DFT results

r2SCAN+rVV10 predicts that Zn3BeTe4 in P-43m has a crystal density of 5.58 g/cm^3, an energy above the convex hull of competing phases of 12 meV per atom and an E_coh of 2.87 eV/atom.
r2SCAN gives C2TiW in R3m a crystal density of 10.43 g/cm^3, an energy above the convex hull of competing phases of 9 meV per atom, an E_coh of 7.57 eV/atom and a DOS(EF) of 0.09 per eV per atom.
r2SCAN gives AsMn in P4/nmm a crystal density of 4.95 g/cm^3, an energy above the convex hull of competing phases of 269 meV per atom, an E_coh of 3.23 eV/atom and a DOS(EF) of 0.19 per eV per atom. When AsMn (phase not stated) is measured, the density is 6.18 g/cm³ (hexagonal).
r2SCAN+rVV10 predicts that Na2BaPbS4 in I-42m has a crystal density of 4.04 g/cm^3 and an E_coh of 3.73 eV/atom.
r2SCAN+rVV10 gives Cl3OU in Cmcm a crystal density of 4.74 g/cm^3 and an E_coh of 4.99 eV/atom.
r2SCAN+rVV10 predicts that CaIrSi3 in I4mm has a crystal density of 6.12 g/cm^3, an energy above the convex hull of competing phases of -9 meV per atom, an E_coh of 5.52 eV/atom and a DOS(EF) of 0.37 per eV per atom.
PBE gives Pd4Sb4Ti3 in P-43m a crystal density of 7.38 g/cm^3 and an E_coh of 4.33 eV/atom.
r2SCAN+U predicts that KAgMnO3 in P21/m has a crystal density of 4.42 g/cm^3.
r2SCAN+U+rVV10 gives CrF3In in P3_121 a crystal density of 4.95 g/cm^3.
PBE gives B1 ClLi a crystal density of 2.06 g/cm^3, an energy above the convex hull of competing phases of 26 meV per atom and an E_coh of 3.37 eV/atom. In the lab, ClLi (Fm-3m) shows a density of 2.068 g/cm³ (rock salt, 295 K, X-ray density) and a cohesive energy of 3.56 eV per atom (NaCl structure).
r2SCAN gives Mo6Ir in R-3 a crystal density of 11.81 g/cm^3, an energy above the convex hull of competing phases of 111 meV per atom, an E_coh of 5.83 eV/atom and a DOS(EF) of 0.74 per eV per atom.
r2SCAN predicts that LaPd in Cmcm has a crystal density of 7.95 g/cm^3, an energy above the convex hull of competing phases of -59 meV per atom, an E_coh of 4.86 eV/atom and a DOS(EF) of 0.71 per eV per atom.